RuNd3O7 (No. 38) by r²SCAN => C_v(50 K) 43 J/(mol K), C_v(100 K) 98 J/(mol K), C_v(200 K) 180 J/(mol K), C_v(298 K) 220 J/(mol K), C_v(600 K) 258 J/(mol K), C_v(1000 K) 268 J/(mol K)
Pd2Au6Bi (C2/m) by r²SCAN => energy above the convex hull 62 meV atom⁻¹, cohesive energy per atom 3.49 eV/atom, electronic density of states at the Fermi level N(E_F) 0.32 per eV per atom, Sommerfeld parameter γ from the bare DOS at E_F 6.84 mJ/(mol K²), D_calc 16.43 g/cm^3, ΔE_f with SOC -0.020 eV/atom
VLaO4 (No. 50) by r²SCAN => lowest optical-branch frequency at the BZ center (negative for an imaginary mode) 93.20 1/cm, heat capacity C_p at 300 K 114.18 J/(mol K), entropy at 298.15 K 122.04 J/(mol K)
AlB2-type ScB2 (P6/mmm) by r²SCAN => C_v(50 K) 1.2 J/(mol K), C_v(100 K) 9.9 J/(mol K), C_v(200 K) 32.4 J/(mol K), C_v(298 K) 48.0 J/(mol K), C_v(600 K) 66.0 J/(mol K), C_v(1000 K) 71.4 J/(mol K)
ordered Mg2Ge0.5Sn0.5 (No. 166) by r²SCAN => lowest optical-branch frequency at the BZ center (negative for an imaginary mode) 75.11 1/cm, mean linear thermal expansivity at 300 K 15.11 ppm/°C, CTE perpendicular to c at 300 K 15.53 ppm/°C, α_c at 300 K 14.28 ppm/°C, Grüneisen γ(300 K) 1.403, heat capacity C_p at 300 K 71.19 J/(mol K)
Sc5Pt9Ge7 (P-6) by r²SCAN => energy above the convex hull 8 meV atom⁻¹, cohesive energy per atom 5.66 eV/atom, electronic density of states at the Fermi level N(E_F) 0.19 per eV per atom, Sommerfeld parameter γ from the bare DOS at E_F 9.2 mJ/(mol K²), D_calc 11.67 g/cm^3, ΔE_f with SOC -0.951 eV/atom
PbEu3N (No. 221) by r2SCAN+rVV10 => energy above the convex hull 0.0 meV atom⁻¹, cohesive energy per atom 4.05 eV/atom, electronic density of states at the Fermi level N(E_F) 1.89 per eV per atom, Sommerfeld parameter γ from the bare DOS at E_F 22.25 mJ/(mol K²), D_calc 8.91 g/cm^3, ΔE_f with SOC -1.064 eV/atom
CoScP (No. 189) by r²SCAN => energy above the convex hull 11 meV atom⁻¹, cohesive energy per atom 5.19 eV/atom, electronic density of states at the Fermi level N(E_F) 0.16 per eV per atom, Sommerfeld parameter γ from the bare DOS at E_F 1.14 mJ/(mol K²), D_calc 5.42 g/cm^3